1. BaLaO (barium lanthanum oxide) (space group P4/nmm, #129), neutral La-on-Ba antisite defect, 24-atom cell: vdW-DF-cx electronic DOS in a window of about ±0.4 eV centered on the Fermi energy 1.173 states/eV per atom
2. Ti4CoNiAl5 intermetallic (space group Pm, #6), -3% biaxial strain in the (010) plane: HISS electronic DOS in a window of about ±0.4 eV centered on the Fermi energy 0.323 states/eV per atom, energy relative to the unstrained structure 25.82 meV per atom, mean in-plane stress σ_∥ (positive = tensile) -9.542 GPa
3. TbCu4In intermetallic (space group F-43m, #216), Ag substituting for Cu, 1 in 16: PBEsol+SOC electronic DOS in a window of about ±0.4 eV centered on the Fermi energy 1.107 states/eV per atom, total spin moment per cell 23.71 μB, largest on-site spin moment 5.688 μB, maximum absolute site-resolved orbital moment m_orb 1.802 μB
4. TaNbS (space group P21/m), 2 + 2 superlattice: rev-vdW-DF2 electronic DOS in a window of about ±0.4 eV centered on the Fermi energy 0.561 states/eV per atom
5. zirconium monosulfide (space group P4/nmm, #129), Pb substituting for Zr, 1 in 16: OFR2 electronic DOS in a window of about ±0.4 eV centered on the Fermi energy 0.559 states/eV per atom
6. SmRu2P2 (samarium ruthenium phosphide) (space group I4/mmm, #139): DFT-PBEsol electronic DOS in a window of about ±0.4 eV centered on the Fermi energy 1.683 states/eV per atom, spin polarisation of the electronic states near the Fermi level 78.58 %, largest on-site spin moment 5.536 μB
7. Al2 Ge1 In2 Mg1 Se8 (space group Cm, #8): DFT-r2SCAN electronic DOS in a window of about ±0.4 eV centered on the Fermi energy 0.095 states/eV per atom
8. WMo3N2 (tungsten molybdenum nitride) (space group P-4m2, #115), neutral N self-interstitial, 24-atom cell: r2SCAN+SOC electronic DOS in a window of about ±0.4 eV centered on the Fermi energy 0.508 states/eV per atom
9. MgCd5Ir4Ag2 (space group I4/mmm): rev-vdW-DF2 electronic DOS in a window of about ±0.4 eV centered on the Fermi energy 0.560 states/eV per atom
10. Ca2Zn2In intermetallic (space group P4/mbm, #127): DFT (LDA) electronic DOS in a window of about ±0.4 eV centered on the Fermi energy 0.595 states/eV per atom
11. ScCuGe (space group P-62m), In substituting for Ge (next to 6 Cu and 3 Sc), 16.7% In: WC electronic DOS in a window of about ±0.4 eV centered on the Fermi energy 0.338 states/eV per atom
12. AlB2-type MgB2 (space group P6/mmm), Ti substituting for Mg, 1 in 8: r2SCAN-L electronic DOS in a window of about ±0.4 eV centered on the Fermi energy 0.242 states/eV per atom
13. A15 niobium-tin (space group Pm-3n, #223): WC (remark: doubtful: the average over energy may be far from the value at the Fermi level itself, and can even change the other way) electronic DOS in a window of about ±0.4 eV centered on the Fermi energy 1.195 states/eV per atom
14. Br2 Cr1 F1 Ga1 (space group P4/mmm, #123), spins alternating (100) planes: DFT-PBEsol electronic DOS in a window of about ±0.4 eV centered on the Fermi energy 0.264 states/eV per atom, largest on-site spin moment 3.540 μB, ΔE vs. ferromagnetic start 101.7 meV per Cr atom
15. InPd4BiSb2 (indium palladium bismuth antimonide) (space group Cm, #8), Imm2 order: DFT (LDA) electronic DOS in a window of about ±0.4 eV centered on the Fermi energy 0.472 states/eV per atom
16. Al3Co4Si4 (aluminum cobalt silicide) (space group I-43m, #217): DFT (LDA) electronic DOS in a window of about ±0.4 eV centered on the Fermi energy 0.392 states/eV per atom